revTPSS run on Hf2O in P-3m1, constrained to the Ti2O lattice finished: calculated band-gap energy = 0.00 eV